Task: estimate the r2SCAN+rVV10 result for Sb(0001) on B-ended ReB2(0001) (rhenium diboride structure).
Answer: work of separation 0.47 J/m², work of adhesion (at most twice the metal's surface energy) 0.47 J/m² and contact angle 55 degrees

Task: estimate the r2SCAN meta-GGA result for Al₃O₇P (R3m, #160).
Answer: bulk modulus 188 GPa

Q: What does r2SCAN meta-GGA give for the La-Y-Co compound LaY₃Co (C2/m, #12)?
A: The electrons per atom (filled shells, Co 3d) is 8.0 and the band centre from the Fermi level (filled shells, Co 3d) is -1.88 eV.

Q: What does HSE06 hybrid DFT give for C₃₀H₂₄N₄O₂ (P1, #1)?
A: The theoretical band gap is 3.15 eV.

Task: estimate the r2SCAN+rVV10 result for La4P3 (R-3m).
Answer: volume 30.7 Å³/atom

Task: estimate the r2SCAN+rVV10 result for Fm-3m CaO(100) on P-4m2 AlInP2(100) [zincblende (110)].
Answer: work of separation 0.760 J/m², shortest distance across 1.83 Å and interface dipole -2.90 eV

Task: estimate the HSE06 hybrid DFT result for zirconium copper germanide (ZrCu₄Ge₂) (P4₂/mnm, #136).
Answer: theoretical band gap 0.00 eV

Q: What does r2SCAN meta-GGA give for HfZrCu2Ga2 (P-3m1)?
A: The density of states within about 0.4 eV of the Fermi level is 0.592 states/eV per atom.